{"formula": "B19 TiPt", "sg": "Pmma", "case": "-1% biaxial strain in the (001) plane", "xc": "EAM (force field)", "lowest optical phonon at the zone centre (negative if imaginary) [cm⁻¹]": 58.46}
{"formula": "Y2TaC2", "sg": "P-3m1", "xc": "r2SCAN+D4", "net magnetic moment [μB per atom]": 0.04}
{"formula": "mercury beryllium telluride HgBeTe₂", "sg": "I4̄2d", "case": "(110) slab, terminated by Te over HgBe", "xc": "r2SCAN+rVV10", "tensile surface stress averaged over directions [N/m]": 0.4}
{"formula": "C₁₁H₁₈INO₆", "sg": "P2₁", "xc": "r2SCAN+rVV10", "quadrupole coupling size (I) [MHz]": 1745, "highest NQR line (I) [MHz]": 523}
{"formula": "Hf₅NbRu₄ intermetallic", "sg": "P4/mmm", "xc": "DFT-r2SCAN", "formation energy [eV per atom]": -0.67}
{"formula": "Na₂ZnSi₂O₆", "sg": "C2/c", "xc": "DFT-r2SCAN", "hole mass (at 10° from [101]) [m_e]": 1.3, "hole mass (at 17° from [10−1]) [m_e]": 4.7, "hole mass (along b) [m_e]": 5.5}
{"formula": "calcium iron oxide Ca₄Fe₁₄O₂₅", "sg": "R32", "case": "(011̄8) slab", "xc": "r2SCAN+U", "remark": "may be polar", "surface energy [J/m²]": 1.28}
{"formula": "lithium indium rhodium oxide LiInRh₄O₈", "sg": "F4̄3m", "xc": "DFT-r2SCAN", "electron Frohlich coupling": 0.510, "electron polaron binding [meV]": 31, "electron polaron mass [m_e]": 0.57, "hole Frohlich coupling": 1.14, "hole polaron binding [meV]": 71, "hole polaron mass [m_e]": 3.2}
{"formula": "HfZrS₂Te₂", "sg": "C2/m", "xc": "rev-vdW-DF2", "computed band gap [eV]": 0.00}
{"formula": "AuGa intermetallic", "sg": "P2₁/m", "xc": "MS0", "density of states within about 0.2 eV of the Fermi level [states/eV per atom]": 0.258, "mean Fermi velocity [10⁵ m/s]": 9.485}
{"formula": "AgMgCrF6", "sg": "P-31c", "xc": "r2SCAN+U", "gap slope with pressure [meV/GPa]": -82.6, "computed gap slope with log volume [eV]": 4.21, "computed least direct gap slope with log volume [eV]": 4.13, "log moment slope with log volume": 0.02, "hydrostatic bulk modulus [GPa]": 50.9}
{"formula": "strontium titanium nickel arsenide SrTiNiAs₂", "sg": "I4̄m2", "xc": "DFT-PBEsol", "elastic constant C33 [GPa]": 86.32, "elastic constant C44 [GPa]": 28.79, "Poisson's ratio (Hill average)": 0.307, "longitudinal speed of sound in a polycrystal [km/s]": 4.433, "transverse speed of sound in a polycrystal [km/s]": 2.341, "elastic Debye temperature [K]": 289.3}
{"formula": "Rb₂K₂ZnBi₂ intermetallic", "sg": "R3̄m", "xc": "r2SCAN+rVV10", "quadrupole coupling size (K) [MHz]": 0.765, "highest NQR line (K) [MHz]": 0.382, "field gradient Vzz (Zn) [×10²¹ V/m²]": -13.6, "field gradient's asymmetry (Zn)": 0.00, "quadrupole coupling size (Zn) [MHz]": 40.2, "highest NQR line (Zn) [MHz]": 12.1}
{"formula": "ScZr₄Cu intermetallic", "sg": "P4/mmm", "xc": "rVV10", "volume [Å³ per atom]": 21.7}
{"formula": "Cr2NiPd9", "sg": "P4/mmm", "xc": "DFT-r2SCAN", "nearest neighbours (Ni–Pd) [Å]": 2.71, "nearest neighbours (Pd–Pd) [Å]": 2.71, "nearest neighbours (Cr–Pd) [Å]": 2.74}
{"formula": "Cs4PdAs2S8", "sg": "P-1", "xc": "r2SCAN+rVV10", "electron density of states mass [m_e]": 8.9, "effective density of conduction states at 300 K [per cm³]": 6.6e+20, "distance to the next conduction band [eV]": 0.13, "hole mass [m_e]": 5.2, "hole density of states mass [m_e]": 5.0, "effective density of valence states at 300 K [per cm³]": 2.8e+20}